Task: estimate the HSE06 result for V_{B} in Sr₃B₂S₆ (C2/c, monoclinic).
Answer: transition level above valence band (+1/-1) 1.65 eV, transition level below conduction band (+1/-1) 1.65 eV, transition level above valence band (-1/-3) 2.59 eV and transition level below conduction band (-1/-3) 0.71 eV

Q: What does HSE06 give for V_{In} in Cu₂ScInO₄ (copper scandium indium oxide) (P3̄m1, trigonal)?
A: The transition level above valence band (-2/-3) is 0.81 eV and the transition level below conduction band (-2/-3) is 1.30 eV.